DFT results

MgZnSi2O6 (#146) / PBE+D3 / volume of the conventional unit cell (hexagonal axes, 30 atoms): 273.9 Å³
InAl4BiSb4 (#156) / r²SCANh / volume of the conventional unit cell: 617.2 Å³ / number of atoms in the cell: 20 / volume per atom: 30.86 Å³
CdAg6Al (#123) / rev-vdW-DF2 / volume of the conventional unit cell (Z = 1): 138.6 Å³
Ga2AlP3 (P3m1) / PBE / volume of the conventional unit cell: 125.1 Å³ / number of formula units Z: 1
Hf2NiAl8 (#123) / r2SCAN / volume of the conventional unit cell: 178.3 Å³ / number of atoms in the cell: 11
W7Nb (#115) / r2SCAN / volume of the conventional unit cell: 131.3 Å³ / number of atoms in the cell: 8
ordered CdSe0.5Te0.5 (#156) / BLYP / volume of the conventional unit cell: 140.5 Å³ / number of atoms in the cell: 4
Pu2Os3Si (#166) / r2SCAN / volume of the conventional unit cell (hexagonal axes, 18 atoms): 314.1 Å³